crystal  space group  system  expt.  functional  result
Hg<sub>3</sub>AsS<sub>4</sub>Cl  P6<sub>3</sub>mc, no. 186  -  -  r2SCAN+rVV10  calculated minimum direct band gap 2.11 eV
CsCuCl2F  Fmmm  -  -  HSE06  calculated minimum direct band gap 2.63 eV
α-iron tetraphosphide  -  -  band gap = 0.32 eV (monoclinic, 300 K, thermal gap, twice the resistivity activation energy, resistivity vs temperature)  r2SCAN0  calculated minimum direct band gap 2.85 eV
CsTlSn<sub>2</sub>F<sub>6</sub> (cesium thallium tin fluoride)  Amm2, no. 38  -  -  HSE06  calculated minimum direct band gap 3.73 eV; calculated electronic band gap E<sub>g</sub> with SOC included 3.44 eV; calculated smallest direct gap including spin–orbit coupling (SOC) 3.57 eV
YGG (yttrium gallium garnet)  -  with r2SCAN cell and atomic positions  band gap = 6.6 eV (garnet, 298 K)  HLE17  calculated minimum direct band gap 4.57 eV
SrScH<sub>5</sub> (strontium scandium hydride)  C2/c, no. 15  -  -  r2SCAN  calculated minimum direct band gap 2.48 eV
Mn<sub>3</sub>In<sub>2</sub>Sb<sub>3</sub>O<sub>14</sub>  C2/m, no. 12  -  -  r2SCAN+U  calculated minimum direct band gap 1.03 eV; calculated electronic band gap E<sub>g</sub> with SOC included 1.04 eV
Co<sub>3</sub>VSe<sub>4</sub> (cobalt vanadium selenide)  R3m, no. 160  -  -  HSE06  calculated minimum direct band gap 1.73 eV
Ca<sub>13</sub>Nb<sub>3</sub>Si<sub>8</sub>O<sub>36</sub>  P1, no. 1  -  -  HSE06  calculated minimum direct band gap 2.07 eV
Ce3PuO8  R-3m  -  -  HSE06  calculated minimum direct band gap 2.66 eV
NaLi<sub>2</sub>SbCl<sub>6</sub>  R3, no. 146  -  -  HSE06  calculated minimum direct band gap 4.41 eV; calculated electronic band gap E<sub>g</sub> with SOC included 4.25 eV; calculated smallest direct gap including spin–orbit coupling (SOC) 4.26 eV
ferric oxychloride (FeOCl)  Pmmn, no. 59  using the Hubbard-U-corrected r2SCAN-rVV10 structure  -  G0W0@r2SCAN  calculated minimum direct band gap 2.56 eV